DFT results

With r2SCAN meta-GGA, we obtain for Nb₆Sr₁₄O₂₉ [#1] a shortest Nb–O bond length of 1.81 Å and a shortest Sr–O bond length of 2.31 Å.
With r2SCAN meta-GGA, we obtain for Al₄GaAu₃Ba₂ [#115] a shortest Au–Al bond length of 2.65 Å, a shortest Ga–Al bond length of 2.68 Å and a shortest Ba–Al bond length of 3.48 Å.
Calculations on SnInPt₂Sr [#129] with r2SCAN meta-GGA yield a shortest Pt–Sn bond length of 2.63 Å, a shortest Pt–In bond length of 2.74 Å and a shortest Sr–Pt bond length of 3.50 Å.
Calculations on In₂Co₂La₂C [#12] with r2SCAN meta-GGA yield a shortest Co–C bond length of 1.72 Å, a shortest Co–In bond length of 2.57 Å and a shortest La–C bond length of 2.80 Å.
Calculations on ordered TiSe₁.₅S₀.₅ [#6] with r²SCAN+rVV10 yield a shortest Ti–S bond length of 2.41 Å and a shortest Ti–Se bond length of 2.54 Å.
With r2SCAN meta-GGA, we obtain for Na2SrMg(PO4)2 [P21/c] a shortest P–O bond length of 1.52 Å, a shortest Mg–O bond length of 2.01 Å, a shortest Na–O bond length of 2.27 Å and a shortest Sr–O bond length of 2.56 Å.
Calculations on Al₂V₄CN [#164] with r2SCAN meta-GGA yield a shortest V–N bond length of 1.99 Å, a shortest V–C bond length of 2.01 Å and a shortest V–Al bond length of 2.71 Å.
Calculations on Bi₆SbO₁₂ [#148] with r2SCAN meta-GGA yield a shortest Sb–O bond length of 2.00 Å and a shortest Bi–O bond length of 2.19 Å.